According to vdW-DF2, CuSiAsS in R3m, #160 has a volume of 22 Å³/atom. At the DFT-r2SCAN level, YMg₅Rh₆ in Cmmm, #65 shows an elastic constant (C44) of 67.8 GPa, an elastic constant (C55) of 68.4 GPa and an elastic constant (C66) of 51.6 GPa. At the DFT-PBEsol level, Hf2ZnGa5 in Cmmm shows a volume of 17 Å³/atom. At the DFT-r2SCAN level, Mo3Ru4Zn in R-3m shows a density of states within about 0.2 eV of the Fermi level of 1.022 states/eV per atom. According to DFT-HSE06, Y₂Au₃Zn in R3̄m, #166 has a formation energy of -0.6 eV/atom. At the DFT-HSE06 level, K2Tl2PtO6 in C2/m shows a theoretical band gap of 2.4 eV. At the DFT-r2SCAN level, Ca₃Pu₂MoN₆ in C2/m, #12 shows a formation energy of -1.3 eV/atom. At the r2SCAN+U level, SrLaCrO4 in I4mm shows a rms displacement along one axis at 298 K (Sr) of 0.073 Å, a rms displacement along one axis at 298 K (La) of 0.069 Å, a rms displacement along one axis at 298 K (Cr) of 0.053 Å and a rms displacement along one axis at 298 K (O) of 0.088 Å. At the HSE06 with spin–orbit coupling level, hole transport in W₃Se₂S₄ in P3m1, #156 shows a Seebeck coefficient at 900 K (doping 1e+18 per cm³) of 503 μV/K, a Seebeck coefficient at 900 K (doping 1e+19 per cm³) of 344 μV/K, a Seebeck coefficient at 900 K (doping 1e+20 per cm³) of 159 μV/K and a Seebeck coefficient at 900 K (doping 1e+21 per cm³) of 82 μV/K. According to DFT-r2SCAN, ScPtAlSi in C2/m, #12 has a theoretical band gap of 0.0 eV. According to DFT-r2SCAN, ordered LaIn₁.₅Ga₀.₅ in Fmmm, #69 has an interband ε2 (3 eV) of 15 and an interband ε2 (5 eV) of 8.6. According to r2SCAN+rVV10, a random solid solution of HgMgS (Hg content 74.5%) in F4̄3m, #216 has a mixing energy of 6.0 meV/atom, an interaction parameter of 0.063 eV per shared site, a density of 6.30 g/cm³ and a volume above Vegard's law of -0.2 %. At the r2SCAN+rVV10 level, CeInSe2 in R-3m shows a mean electron effective mass of 13.00 m_e. At the DFT-r2SCAN level, V₃Ru₄Cu in R3̄m, #166 shows an elastic constant (C11) of 422 GPa, an elastic constant (C12) of 205 GPa, an elastic constant (C13) of 178 GPa, an elastic constant (C33) of 427 GPa, an elastic constant (C44) of 102 GPa and an elastic constant (C14) of -20.2 GPa. At the DFT-HSE06 level, AgCuOTe in P4/nmm, #129 shows a sizes of the largest moments within atomic spheres (Cu) of 0.69 μB. According to DFT-r2SCAN, La₂Ni₂Rh in Immm, #71 has a mean interband ε2 from 800 to 2500 nm of 32. According to DFT-HSE06, CaLaMnFeO₆ in Pc, #7 has a sizes of the largest moments within atomic spheres (Fe) of 3.97 μB and a sizes of the largest moments within atomic spheres (Mn) of 2.76 μB. At the rev-vdW-DF2 level, In₄S₃Se₂Te in Cm, #8 shows a lattice constant a of 6.914 Å, a lattice constant b of 3.906 Å, a lattice constant c of 18.88 Å, a density of 5.478 g/cm³, a mean distance to the nearest neighbour of 2.635 Å and a β of the conventional cell of 90.04 °. According to DFT-r2SCAN, potassium hexacyanoplatinate in P3̄1m, #162 has an electron Frohlich coupling of 10.0 and a mean longitudinal polar phonon of 23 meV. At the r2SCAN with HSE06 band edges level, a fluorine substitutional on oxygen in antiperovskite Na₃OCl (under the most favorable growth conditions for the defect) (remark: further charges may be stable) shows a formation energy with Fermi level in mid gap of -0.68 eV. According to DFT-r2SCAN, Hf₇B₆CN₂ in Cmmm, #65 has a volume of 11 Å³/atom. At the r2SCAN+U level, NiMn15O32 in R-3m shows a mean Bader basin volume (Ni) of 6.8 Å³, a mean Bader basin volume (Mn) of 6.8 Å³ and a mean Bader basin volume (O) of 13.0 Å³. According to DFT-r2SCAN, CsNaZrF₆ in P312, #149 (remark: without LO-TO splitting) has a highest zone-center phonon frequency of 568 cm-1. According to r2SCAN+rVV10, technetium(III) chloride in C2/m, #12 has an energy above hull of 18 meV/atom, a cohesive energy of 3.61 eV/atom and a density of 3.98 g/cm³.